Calculated properties

Task: estimate the r²SCAN+rVV10 result for MgAgAs-type ScAuSn.
Answer: crystallographic density Dx 8.97 g cm⁻³, energy relative to competing phases -158 meV/atom and cohesive energy of the solid 4.69 eV per atom

Q: What does r2SCAN give for MgAlF5 (Immm)?
A: The crystallographic density Dx is 3.07 g cm⁻³, the energy relative to competing phases is 46 meV/atom and the cohesive energy of the solid is 5.19 eV per atom.

Task: estimate the PBEsol result for W4Ti (R-3m).
Answer: crystallographic density Dx 16.72 g cm⁻³, avg. NN distance rNN 2.705 Å, lattice constant a 4.436 Å, lattice constant c 13.69 Å and mean distance between the titanium site and the 8 closest atoms 2.739 Å

Task: estimate the r²SCAN+rVV10 result for RaGeF4 (Aem2).
Answer: crystallographic density Dx 6.08 g cm⁻³, energy relative to competing phases 39 meV/atom and cohesive energy of the solid 4.80 eV per atom